Simulation summary

* half-Heusler ZrCoBi: PET-OMAD-S (machine-learned potential) lowest ω_opt(Γ) (< 0 if imaginary) 178.3 cm^-1, direction-averaged CLTE at 300 K 8.004 ×10⁻⁶ K⁻¹, thermodynamic Grüneisen parameter γ_th at 300 K 1.477, heat capacity C_p at 300 K 71.49 J/(mol K), S_298.15 101.31 J/(mol K)
* Li2SnO3 (space group #12), temperature: 300: PET-MAD, anharmonic (SCPH), at 300 K, on a structure that the potential relaxed and DFT didn't volume at 300 K from SCPH with a machine-learned potential 10.14 Å3/atom, MLP-based SCPH phonon entropy S_ph at 300 K 105.0 J/(mol K)
* Y2S3 (space group #167): PET-OMat, quasi-harmonic to first order, at constant pressure (on a structure that the potential relaxed and DFT didn't) constant-pressure heat capacity at 300 K from a machine-learning potential 117.0 J/(mol K)
* Ca4Rh6TlP6 (space group Im-3m): PBEsol, harmonic top-to-bottom frequency ratio of the lowest-lying gap in the PBEsol phonon spectrum (1 when there is no gap) 1.1, phonon zero-point energy (ZPE) with the PBEsol functional 38.6 meV per atom, vibrational entropy at 298 K (PBEsol) 496 J/(mol K)
* ordered Sr0.5Ca0.5WO4 (space group #82): PET-OMAD-S (machine-learned potential) direction-averaged CLTE at 300 K 12.34 ×10⁻⁶ K⁻¹, thermodynamic Grüneisen parameter γ_th at 300 K 1.183, heat capacity C_p at 300 K 116.46 J/(mol K), S_298.15 138.36 J/(mol K)
* AlU3O6(OH)6 (space group #148): PET-OMat, quasi-harmonic to first order, at constant pressure, on a structure that the potential relaxed and DFT didn't constant-pressure heat capacity at 300 K from a machine-learning potential 372 J/(mol K)
* B2 ScRh (space group Pm-3m): PET-OMAD-S (machine-learned potential) direction-averaged CLTE at 300 K 10.11 ×10⁻⁶ K⁻¹, thermodynamic Grüneisen parameter γ_th at 300 K 1.758, heat capacity C_p at 300 K 47.50 J/(mol K), S_298.15 63.00 J/(mol K)
* Sr2MnSi2O7 (space group #113): r2SCAN, quasi-harmonic to first order, at constant pressure, with the electrons' part, if any r2SCAN isobaric heat capacity at 300 K 217 J/(mol K)